DFT results

crystal, space group, observed, method, remark, result
CuSO4·3H2O, "Cc, monoclinic", "density 2.663 g/cm³ (bonattite, measured specific gravity)", r2SCAN, -, E_hull 0.0 meV atom⁻¹; cohesive energy (E_coh) 3.85 eV per atom; ρ_calc 2.69 g/cc
CsNaSn2I6, "R3, rhombohedral", -, r²SCAN+rVV10, -, E_hull 54 meV atom⁻¹; cohesive energy (E_coh) 2.69 eV per atom; ρ_calc 4.37 g/cc; formation energy per atom including spin-orbit coupling -0.915 eV per atom
Na2TlPmI6, "R3, rhombohedral", -, r²SCAN+rVV10, 4f levels left out, E_hull 38 meV atom⁻¹; ρ_calc 4.70 g/cc; formation energy per atom including spin-orbit coupling -1.327 eV per atom
Cs2Fe(CO3)2, "C2/m, monoclinic", -, r²SCAN+U, -, E_hull 47 meV atom⁻¹; ρ_calc 4.30 g/cc
C8H8Cu3Na2O16, "P-1, triclinic", -, r²SCAN+rVV10, -, E_hull 156 meV atom⁻¹; cohesive energy (E_coh) 4.83 eV per atom; ρ_calc 2.41 g/cc
B2AsP, P-4m2, -, r2SCAN, -, E_hull 29 meV atom⁻¹; cohesive energy (E_coh) 4.94 eV per atom; ρ_calc 4.19 g/cc
Cr2Ta2O11, R-3m, -, r²SCAN+rVV10, -, E_hull 0.0 meV atom⁻¹; cohesive energy (E_coh) 6.08 eV per atom; ρ_calc 5.08 g/cc; formation energy per atom including spin-orbit coupling -2.375 eV per atom
Cs4PuBr6, "Cmce, orthorhombic", -, r²SCAN+U, -, E_hull 0.0 meV atom⁻¹; ρ_calc 4.32 g/cc
Rb2NiAuO4, "Cm, monoclinic", -, r²SCAN+U, -, E_hull 7 meV atom⁻¹; ρ_calc 4.93 g/cc; formation energy per atom including spin-orbit coupling -1.103 eV per atom
C3H5F5N2Ti, "P-1, triclinic", -, r²SCAN+rVV10, -, E_hull 114 meV atom⁻¹; cohesive energy (E_coh) 4.84 eV per atom; ρ_calc 2.16 g/cc
CaMgSbI, R-3m, -, r²SCAN+rVV10, -, E_hull 7 meV atom⁻¹; cohesive energy (E_coh) 3.31 eV per atom; ρ_calc 3.93 g/cc; formation energy per atom including spin-orbit coupling -1.229 eV per atom
BaSi(BO3)2, "R-3, rhombohedral", -, r2SCAN, -, E_hull 102 meV atom⁻¹; cohesive energy (E_coh) 6.49 eV per atom; ρ_calc 4.26 g/cc
Ca3Si9B36C, "R3m, rhombohedral", -, r2SCAN, -, E_hull 0.0 meV atom⁻¹; cohesive energy (E_coh) 5.96 eV per atom; ρ_calc 2.61 g/cc
K2NaLiSe2, "Ibam, orthorhombic", -, r²SCAN+rVV10, -, E_hull 17 meV atom⁻¹; cohesive energy (E_coh) 3.02 eV per atom; ρ_calc 2.82 g/cc
Ba8SrMg4H, "I4/m, tetragonal", -, r2SCAN, -, E_hull 46 meV atom⁻¹; cohesive energy (E_coh) 2.02 eV per atom; ρ_calc 3.37 g/cc
FeIn(BO3)2, "R-3, rhombohedral", -, r²SCAN+U, -, E_hull 3 meV atom⁻¹; ρ_calc 4.91 g/cc
Rb2Na2PaSe4, "C2/m, monoclinic", -, r²SCAN+rVV10, -, E_hull 46 meV atom⁻¹; cohesive energy (E_coh) 3.86 eV per atom; ρ_calc 4.64 g/cc; formation energy per atom including spin-orbit coupling -1.459 eV per atom
CrOF, "P21/c, monoclinic", -, r²SCAN+U, -, E_hull 69 meV atom⁻¹; ρ_calc 4.63 g/cc
Na3Ce2AcS6, "C2/m, monoclinic", -, r²SCAN+rVV10, -, E_hull 6 meV atom⁻¹; cohesive energy (E_coh) 4.95 eV per atom; ρ_calc 4.20 g/cc; formation energy per atom including spin-orbit coupling -2.080 eV per atom
RaIn2O4, "P21/m, monoclinic", -, r2SCAN, -, E_hull 0.0 meV atom⁻¹; cohesive energy (E_coh) 4.63 eV per atom; ρ_calc 7.57 g/cc; formation energy per atom including spin-orbit coupling -2.110 eV per atom
Y2Te4SO14, "P-1, triclinic", -, r2SCAN, -, E_hull 0.0 meV atom⁻¹; cohesive energy (E_coh) 4.78 eV per atom; ρ_calc 5.17 g/cc; formation energy per atom including spin-orbit coupling -1.907 eV per atom
CaPb2Sn3Te6, "C2/m, monoclinic", -, r²SCAN+rVV10, -, E_hull 22 meV atom⁻¹; cohesive energy (E_coh) 3.42 eV per atom; ρ_calc 6.65 g/cc; formation energy per atom including spin-orbit coupling -0.567 eV per atom
NaAgZnCl4, "Imma, orthorhombic", -, r2SCAN, -, E_hull 14 meV atom⁻¹; cohesive energy (E_coh) 2.89 eV per atom; ρ_calc 3.47 g/cc
KGe3TaO9, P-6c2, -, r2SCAN, -, E_hull 12 meV atom⁻¹; cohesive energy (E_coh) 5.49 eV per atom; ρ_calc 4.47 g/cc; formation energy per atom including spin-orbit coupling -2.205 eV per atom
HfNbO4, "I41md, tetragonal", -, r2SCAN, -, E_hull 87 meV atom⁻¹; cohesive energy (E_coh) 7.24 eV per atom; ρ_calc 7.54 g/cc; formation energy per atom including spin-orbit coupling -3.209 eV per atom
NaTl2GaF6, Fm-3m, -, r2SCAN, -, E_hull 0.0 meV atom⁻¹; cohesive energy (E_coh) 3.95 eV per atom; ρ_calc 6.89 g/cc; formation energy per atom including spin-orbit coupling -2.579 eV per atom
BaMnFeF7, P21/c, -, r²SCAN+U, -, E_hull 0.0 meV atom⁻¹; ρ_calc 4.58 g/cc
KIrH2Cl8, "P-1, triclinic", -, r²SCAN+rVV10, -, E_hull 18 meV atom⁻¹; cohesive energy (E_coh) 2.88 eV per atom; ρ_calc 3.23 g/cc; formation energy per atom including spin-orbit coupling -0.915 eV per atom
RhAs2, "P21/c, monoclinic", "density 8.15 g/cm³ (arsenopyrite, 298 K)", r2SCAN, -, E_hull 0.0 meV atom⁻¹; cohesive energy (E_coh) 4.29 eV per atom; ρ_calc 8.01 g/cc
Rb2PaSb2S6, "C2/m, monoclinic", -, r²SCAN+rVV10, -, E_hull 84 meV atom⁻¹; cohesive energy (E_coh) 4.07 eV per atom; ρ_calc 4.25 g/cc; formation energy per atom including spin-orbit coupling -1.098 eV per atom
GdDyS2Br2, "Pmm2, orthorhombic", -, r²SCAN+rVV10, 4f levels left out, E_hull 16 meV atom⁻¹; ρ_calc 5.14 g/cc; net moment μ_net not counting the dysprosium 4f electrons 0.00 μB per formula unit
CaPu(BO3)2, "R-3, rhombohedral", -, r²SCAN+U, -, E_hull 51 meV atom⁻¹; ρ_calc 5.45 g/cc